Computed values

Compound; Functional; Interfacial energy per unit area (γ_int) [J/m2]
Pd/AlSb(110) interface; r2SCAN; -3.13
Rh2P/InAlAs2(001) interface; r2SCAN; 1.10
ZrSi2/AlSb(001) interface; r2SCAN; 0.66
VPd2/GaN(0001) interface; r2SCAN; 1.51
CoSi on diamond(001); r2SCAN; 4.09
Tm/Cd2SeTe(001) interface; r2SCAN; -2.28
Ru2Si/Si(100) interface, with Au segregated at the interface; r2SCAN; -0.17
CaSi/Si(111) interface, with Be segregated at the interface; r2SCAN; 0.69
ZrRu/AlN(10-10) interface; r2SCAN; 2.34
Pd3Pb/Si(100) interface; r2SCAN; -0.64
ZrSi2/c-BN(001) interface; r2SCAN; 2.83
RuO2/AlP(001) interface; r2SCAN; -4.30
Pd3B on SiGe(001); r2SCAN; 0.19
PdCu/AlGaN2(000-1) interface; r2SCAN; 1.68
ZrNi2Si2/Ge(111) interface; r2SCAN; 1.01
V2B3/CdTe(110) interface; r2SCAN; 2.02
YZn/6H-SiC(0001) interface; r2SCAN; 1.36
HfN/GaSb(110) interface; r2SCAN; 1.13
LaPd3 on 6H-SiC(0001); r2SCAN; 1.62
Zr2Si/Si(100) interface, with Te segregated at the interface; r2SCAN; 0.62
Ti5Sn3/AlN(000-1) interface; r2SCAN; 1.95
ScGa2/InAlAs2(001) interface; r2SCAN; 0.33
LuSi/Si(100) interface; r2SCAN; 1.15
HfRh3/CdTe(110) interface; r2SCAN; 0.68